DFT results

compound; space group; functional; result
CrMn2C; Cmcm; MACE-MPA-0 (machine-learned potential); unit-cell volume (Z = 4) 146.9 Å³
Na3Pd6Tl2; Pmm2; r²SCAN; unit cell volume (Z = 1) 257.8 Å³
MoReCl7; P1; r2SCAN+U; "volume of the conventional unit cell (Z = 1) 233.1 Å³; volume per atom 25.90 Å³"
Zr3WN6; Cmc21; HSE; "unit cell volume (Z = 4) 495.3 Å³; volume per atom 12.38 Å³"
Pb2GeSn; Pmm2; GGA-PBE; "volume of the conventional unit cell 292.3 Å³; number of formula units Z 2"
KEuPSe4; P21/m; rev-vdW-DF2; cell volume (Z = 2) 397.6 Å³
Mn2VO4; Cm; r2SCAN+U; "cell volume 313.9 Å³; number of formula units Z 4"
SrPd2As2P2; Immm; vdW-DF-C09; "cell volume V (Z = 2) 299.9 Å³; volume per atom 21.42 Å³"
RbSrVO4; Cmcm; r²SCAN; unit-cell volume (Z = 4) 481.0 Å³
α-MoSi2; I4/mmm; r²SCAN; "unit cell volume 80.54 Å³; number of formula units Z 2"
AgBi3O6; P2/m; GGA-PBEsol; "cell volume 150.5 Å³; number of formula units Z 1; volume per atom 15.05 Å³"
Co2Al3; P-3m1; r²SCAN; unit cell volume (5 atoms) 66.90 Å³
benitoite (BaTiSi3O9); -; r²SCAN; "conventional cell volume 375.5 Å³; number of atoms in the cell 28"
Cs2RbMgBr5; Immm; r2SCAN+rVV10; volume of the conventional unit cell (Z = 2) 679.7 Å³
L12 TiIr3; Pm-3m; TM; "unit cell volume 56.67 Å³; number of formula units Z 1; volume per atom 14.17 Å³"
Sc2InYN4; P4mm; HSE; "unit-cell volume 100.1 Å³; number of formula units Z 1"
Cr3Pt5; Cmmm; r²SCAN; cell volume (16 atoms) 237.2 Å³
Cs2CaMn2Te4; C2/m; r²SCAN; "volume of the conventional unit cell (Z = 2) 671.9 Å³; volume per atom 37.33 Å³"
AgEuSeF; P4/nmm; r²SCAN; "unit cell volume 157.8 Å³; number of atoms in the cell 8"
NaAcAu2P2; P-3m1; r²SCAN; "unit cell volume 133.3 Å³; number of formula units Z 1"
HfZrGe; P4/nmm; HSE; "unit-cell volume (6 atoms) 118.4 Å³; volume per atom 19.73 Å³"
KAg2BN2; I4/mmm; r²SCAN; "conventional cell volume 181.3 Å³; number of formula units Z 2; volume per atom 15.11 Å³"
SrSnS3; Pnma; r2SCAN+rVV10; "unit cell volume 451.8 Å³; number of formula units Z 4"
Ti4C2BiSb; P-6m2; r²SCAN; "unit cell volume 123.3 Å³; number of formula units Z 1"